* PbGe2S2Se (Cmc2_1, orthorhombic): GGA-PBEsol cell volume 584.4 Å³, number of atoms in the cell 24
* CdMgO2 (P4/mmm): MS2 cell volume (4 atoms) 46.49 Å³
* Y3Au4 (R-3): r²SCAN cell volume (hexagonal axes, 42 atoms) 938.4 Å³
* ordered Ge0.5Si0.5C (P-4m2, tetragonal): PET-MAD-S 1.6+D3(BJ) (machine-learned potential) cell volume 44.06 Å³, number of atoms in the cell 4
* Y3LuB4 (Cm): r²SCAN cell volume 288.0 Å³, number of formula units Z 2, volume per atom 18.00 Å³
* In2AlSb3 (C222, orthorhombic): r²SCAN cell volume 796.3 Å³, number of formula units Z 4
* BeSiB (F-43m, cubic): r²SCAN cell volume 117.3 Å³, number of atoms in the cell 12
* Ge2Te3 (C2, monoclinic): r²SCAN cell volume 719.6 Å³, number of atoms in the cell 20, volume per atom 35.98 Å³
* FeNiCu2 (P4mm): r2SCAN+rVV10 cell volume (Z = 1) 44.85 Å³, volume per atom 11.21 Å³
* CdVO3 (Cmcm): r²SCAN cell volume (20 atoms) 325.9 Å³
* Sn3Se5 (P-6m2, hexagonal): r2SCAN+rVV10 cell volume 207.5 Å³, number of formula units Z 1
* Na2CaTeBr2 (I4/mmm, tetragonal): r2SCAN+rVV10 cell volume 343.0 Å³, number of formula units Z 2